Simulation summary

At the r2SCAN with HSE06's shift level, a-Sn$_{0.66}$Hf$_{0.18}$In$_{0.16}$O$_{1.92}$ (remark: a learned potential made the glass) shows a computed E$_{Tauc}$ of 2.701 eV and a n(633 nm) of 2.069.

At the HSE06 + spin-orbit coupling level, holes in Cs<sub>2</sub>LiScCl<sub>6</sub> (space group R-3m, No. 166) shows a peak thermoelectric power factor per relaxation time at room temperature of 9.5 ×10¹⁰ W/(m K² s), a peak thermoelectric power factor per relaxation time at 600 K of 18 ×10¹⁰ W/(m K² s) and a peak thermoelectric power factor per relaxation time at 900 K of 22 ×10¹⁰ W/(m K² s).

According to r2SCAN+rVV10, Cd$_{3}$Mg$_{2}$TeS$_{4}$ (space group I$\bar{4}$m2, No. 119) has a computed direct gap E$_{g}$,dir with spin-orbit coupling included of 1.25 eV.

According to r2SCAN + spin-orbit coupling, CB electrons in PtK$_{3}$H$_{5}$ (space group P4/mbm, No. 127) has a peak thermoelectric power factor per relaxation time at room temperature of 18 ×10¹⁰ W/(m K² s), a peak thermoelectric power factor per relaxation time at 600 K of 30 ×10¹⁰ W/(m K² s) and a peak thermoelectric power factor per relaxation time at 900 K of 35 ×10¹⁰ W/(m K² s).

According to WC, monoclinic gallium telluride (uniaxial [010] strain of +3%) has a computed E$_{g}$ (direct) of 0.683 eV. When unstrained GaTe (monoclinic, C2/m) is measured, the band gap is 1.7 eV.

At the r2SCAN+rVV10 level, GdTe$_{2}$ (gadolinium ditelluride) (space group P4/nmm, No. 129) shows a Te–Te nearest-neighbor distance of 3.14 Å and a first-neighbor distance r(Gd–Te) of 3.20 Å.

At the DFT (r2SCAN) level, Bi$_{2}$NiTi$_{4}$ (space group I4/mcm, No. 140) shows a G of 53 GPa.

At the DFT-PBEsol level, WCu2Ag (space group P4/mmm) shows an electrical resistivity at 300 K of 10.9 μΩ-cm.

According to r2SCAN+rVV10, the SnF$_{3}$(111)/Mg$_{2}$Si(111) interface has an ideal work of separation of 1.16 J/m^2, a shortest film–substrate distance of 1.93 Å and an interface dipole barrier of 1.08 eV.

According to DFT (r2SCAN), Ga$_{3}$PtAg$_{3}$Ge$_{2}$ (space group P$\bar{6}$2m, No. 189) has a density ρ of 9.114 g/cc, a mean nearest-neighbour distance of 2.697 Å, a lattice parameter a of 7.333 Å, a c of 3.416 Å and a ⟨d$_{NN}$⟩ (Ag site, 11-fold coordination) of 2.955 Å.

According to hybrid DFT (HSE06), Mo$_{2}$Ca$_{3}$O$_{7}$ (space group Cc, No. 9) has a maximum magnitude of the atomic-sphere moment μ(Mo) of 1.00 μ_B.

According to r2SCAN+rVV10, a-As$_{0.44}$Se$_{0.56}$ (remark: a learned potential made the glass) has an electronic dielectric constant of 8.46 and a total static dielectric constant of 12.1.

According to DFT (r2SCAN), ScAuBa$_{2}$O$_{6}$ (space group Fm$\bar{3}$m, No. 225) has a largest ω$_{LO}$ among the polar modes of 701 1/cm.

According to r2SCAN+rVV10 with HSE06 band edges, a phosphorus-for-silicon substitution in SiSe$_{2}$ (silicon diselenide) (space group I$\bar{4}$2d, No. 122) (at the defect's most favorable μ limit) (remark: further charges may be stable) has a ΔE$_{f}$(q = +1) with the Fermi energy at the VBM of -0.79 eV, a ΔE$_{f}$(q = 0) with the Fermi energy at the VBM of 0.93 eV, a ΔE$_{f}$(q = -1) with the Fermi energy at the VBM of 2.78 eV, a ΔE$_{f}$(q = -2) with the Fermi energy at the VBM of 6.09 eV and a ΔE$_{f}$(q = -3) with the Fermi energy at the VBM of 9.23 eV.

According to DFT (r2SCAN), Ti2Zn2Al7 (space group C2/m) has a first-neighbor distance r(Zn–Al) of 2.56 Å and a first-neighbor distance r(Ti–Al) of 2.64 Å.

According to HSE06+D3(BJ), Cd2N2Se3S3 (space group P1) has a ΔE$_{f}$ of 0.16 eV per atom.

According to DFT (r2SCAN), TiGd$_{2}$O$_{5}$ (space group P2$_{1}$/c, No. 14) has a C$_{11}$ of 175 GPa, a C$_{12}$ of 126 GPa, a C$_{13}$ of 47.4 GPa, a C$_{22}$ of 251 GPa, a C$_{23}$ of 81.6 GPa and a C$_{33}$ of 160 GPa.

According to PBEsol (on a learned potential's structures, which DFT didn't relax again where its forces were small, with any size correction from that potential's own relaxations), AlBeLuO$_{4}$ (space group Pnma, No. 62) (ion: Cu, by: interstitial, directions: 1) has an interstitial Cu migration barrier along the lowest-energy path of 0.78 eV.

At the r2SCAN+rVV10 level, PuRbGeSe$_{4}$ (space group P$\bar{1}$, No. 2) shows an energy above hull (E$_{hull}$) of 0.0 meV/atom, a cohesive energy of 4.00 eV per atom, a density ρ of 5.73 g/cc and a heat of formation with spin-orbit effects included of -1.207 eV per atom.

According to DFT (r2SCAN), Mn2Al3Si2 (space group Cm) has a net spin moment of 0.00 Bohr magnetons per atom.

At the DFT (r2SCAN) level, AgYb$_{3}$O$_{6}$ (space group P$\bar{1}$, No. 2) shows an energy separation to the next valence band of the same spin of 0.00 eV.

At the DFT (r2SCAN) level, RhGe$_{4}$P$_{4}$ (space group P1, No. 1) shows a volume-normalized absorption cross section of a small nanosphere in water (400–700 nm) of 5.7 μm²/μm³ and a volume-normalized absorption cross section of a small nanosphere in water (700–1350 nm) of 6.7 μm²/μm³.

According to DFT (r2SCAN), Fe3PtAl4 (space group Pmmm) has a Fe-projected spin moment magnitude from a calculation with spin-orbit coupling of 2.17 μ_B.

According to DFT (r2SCAN), Co$_{4}$Zr$_{4}$Si$_{7}$ (space group I4/mmm, No. 139) has a principal EFG component V$_{zz}$ at the Co site of 2.76 ×10²¹ V/m², an EFG asymmetry parameter η at the Co site of 0.95, a modulus of the cobalt nuclear quadrupole coupling e²Qq/h of 28.0 MHz and a frequency of the uppermost Co NQR line of 5.42 MHz.

At the r2SCAN+rVV10 level, Bi$_{2}$AcTl$_{3}$Te$_{6}$ (space group C2/m, No. 12) shows a first-neighbor distance r(Bi–Te) of 3.15 Å, a first-neighbor distance r(Ac–Te) of 3.30 Å and a first-neighbor distance r(Tl–Te) of 3.35 Å.

At the DFT (r2SCAN) level, In$_{4}$Au$_{3}$K (space group P4/mmm, No. 123) shows a density of states at the Fermi level of 0.39 per eV per atom.

At the r2SCAN+rVV10 with HSE06 band edges level, the LiCl(100)/SrSiO$_{3}$(11$\bar{1}$) interface shows a valence band discontinuity ΔE$_{v}$ (positive if higher in LiCl) of 0.303 eV and a conduction band discontinuity ΔE$_{c}$ (positive if higher in LiCl) of 1.74 eV.

According to DFT (r2SCAN), Ni$_{2}$RuW (space group P4/mmm, No. 123) has a density of states N(E) averaged over approximately E$_{F}$ ± 0.2 eV of 0.674 states/eV per atom, an orientationally averaged unscreened plasma frequency of 4.314 eV, a free-carrier plasma energy in the ab plane of 4.237 eV, a c-axis unscreened plasma energy of 4.466 eV, an orientation-averaged ρλ product of 11.13 10⁻¹⁶ Ω m² and a basal-plane resistivity scaling figure of merit (ρ$_{0λ}$) of 10.60 10⁻¹⁶ Ω m².

At the r2SCAN with HSE06 band edges level, a Sb/InGaP$_{2}$(110) Schottky contact (remark: this method failed a lab check: a barrier's change between two contacts on one III–V crystal; this method failed a lab check: a barrier's change between two nitrides or other such compounds on Si or Ge) shows an n-type SBH of 0.842 eV and a p-type SBH of 0.891 eV.

At the DFT (r2SCAN) level, Sr2B2O5 (space group P21/c) shows a computed lowest direct bandgap of 4.95 eV.

At the hybrid DFT (HSE06) level, AlIrMnTa (space group F$\bar{4}$3m, No. 216) (uniaxial [111] strain of +0.75%) shows a computed E$_{gap}$ of 0.93 eV.

At the DFT (r2SCAN) level, BiSnF5 (space group C2/c) shows an effective mass of holes at 12° to the bc-plane normal of 0.61 m_0, a m$_{h}$* along b of 2.5 m_0 and a hole effective mass at 12° from the c axis of 3.9 m_0.